Calculated properties

crystal; space group; method; result
Ag2AuSn; I-4m2; r²SCAN; "zz component of the Sn electric-field-gradient tensor in its principal axis system 4.21 ×10²¹ V/m²; tin electric field gradient (EFG) asymmetry parameter 0.00"
C11H14BrKN4O2Pt; C2/m; r²SCAN+rVV10; "zz component of the K electric-field-gradient tensor in its principal axis system 1.24 ×10²¹ V/m²; potassium electric field gradient (EFG) asymmetry parameter 0.13; abs(CQ) for K 1.81 MHz; highest-frequency K NQR line 0.905 MHz; zz component of the O electric-field-gradient tensor in its principal axis system 15.6 ×10²¹ V/m²; oxygen electric field gradient (EFG) asymmetry parameter 0.60"
Na3Y3PtO8; R-3m; r²SCAN; "zz component of the Na electric-field-gradient tensor in its principal axis system -0.71 ×10²¹ V/m²; sodium electric field gradient (EFG) asymmetry parameter 0.15; abs(CQ) for Na 1.78 MHz; highest-frequency Na NQR line 0.892 MHz; zz component of the Y electric-field-gradient tensor in its principal axis system 12.4 ×10²¹ V/m²; yttrium electric field gradient (EFG) asymmetry parameter 0.07"
monoclinic double perovskite strontium yttrium niobate; -; r²SCAN; "zz component of the Sr electric-field-gradient tensor in its principal axis system -4.68 ×10²¹ V/m²; strontium electric field gradient (EFG) asymmetry parameter 0.27; abs(CQ) for Sr 34.5 MHz; highest-frequency Sr NQR line 5.71 MHz; zz component of the Y electric-field-gradient tensor in its principal axis system 1.49 ×10²¹ V/m²; yttrium electric field gradient (EFG) asymmetry parameter 0.24"